Calculated properties

According to DFT-r2SCAN, GaLaMgPt$_2$ [I$\bar{4}$m2] has a density of electronic states at ε$_F$ of 0.53 per eV per atom. At the DFT-r2SCAN level, In$_7$Sn$_3$ [C2/m] shows a density of electronic states at ε$_F$ of 0.41 per eV per atom. At the DFT-r2SCAN level, Pd$_2$RhSi [Fmmm] shows a density of electronic states at ε$_F$ of 0.59 per eV per atom. At the DFT-r2SCAN level, Ca$_3$Mg$_4$Y$_2$ [P$\bar{3}$m1] shows a density of electronic states at ε$_F$ of 0.91 per eV per atom. According to DFT-r2SCAN, AsCa$_2$MgN [P4/mmm] has a density of electronic states at ε$_F$ of 0.005 per eV per atom. According to DFT-r2SCAN, Zn$_3$Zr$_2$ [Fdd2] has a density of electronic states at ε$_F$ of 0.63 per eV per atom. At the DFT-r2SCAN level, CP$_2$Ta$_4$ [P$\bar{6}$2m] shows a density of electronic states at ε$_F$ of 0.48 per eV per atom. At the DFT-r2SCAN level, CrB-type CaSi [Cmcm] shows a density of electronic states at ε$_F$ of 0.37 per eV per atom. At the DFT-r2SCAN level, Fe$_4$Ta$_3$Ti [P4/mmm] shows a density of electronic states at ε$_F$ of 0.56 per eV per atom. According to DFT-r2SCAN, GeSc$_6$Zn$_{23}$ [Fm$\bar{3}$m] has a density of electronic states at ε$_F$ of 0.34 per eV per atom. At the DFT-r2SCAN level, MnNi$_2$Rh$_3$ [Cmmm] shows a density of electronic states at ε$_F$ of 1.07 per eV per atom. According to DFT-r2SCAN, AgAl$_2$Y [Cmcm] has a density of electronic states at ε$_F$ of 0.39 per eV per atom. According to DFT-r2SCAN, Ni$_2$Si$_2$Y$_3$ [Immm] has a density of electronic states at ε$_F$ of 0.59 per eV per atom. At the DFT-r2SCAN level, Ba$_2$Ge$_4$Ir$_4$Mg [Cmcm] shows a density of electronic states at ε$_F$ of 0.40 per eV per atom. At the DFT-r2SCAN level, AlCaMgZn$_2$ [I$\bar{4}$m2] shows a density of electronic states at ε$_F$ of 0.46 per eV per atom. At the DFT-r2SCAN level, Sc3Au4Sn4 [Immm] shows a density of electronic states at ε$_F$ of 0.29 per eV per atom. According to DFT-r2SCAN, Ag$_8$Sr$_3$ [Immm] has a density of electronic states at ε$_F$ of 0.36 per eV per atom. At the DFT-r2SCAN level, IrRhRuTa [Pmmm] shows a density of electronic states at ε$_F$ of 0.70 per eV per atom. At the DFT-r2SCAN level, CuMg$_2$Sr [Cmcm] shows a density of electronic states at ε$_F$ of 0.53 per eV per atom. According to DFT-r2SCAN, ordered Hf$_{0.5}$Ti$_{0.5}$Pt [Amm2] has a density of electronic states at ε$_F$ of 0.41 per eV per atom. At the DFT-r2SCAN level, EuGe3 [P63/mmc] shows a density of electronic states at ε$_F$ of 0.44 per eV per atom. According to DFT-r2SCAN, Ac$_4$Ir$_2$Rh [C2/m] has a density of electronic states at ε$_F$ of 0.51 per eV per atom. At the r²SCAN+rVV10 level, MnSe$_5$Ta$_2$ [Cmcm] shows a density of electronic states at ε$_F$ of 0.26 per eV per atom. At the DFT-r2SCAN level, MgPd$_4$Pt [Cmmm] shows a density of electronic states at ε$_F$ of 1.06 per eV per atom.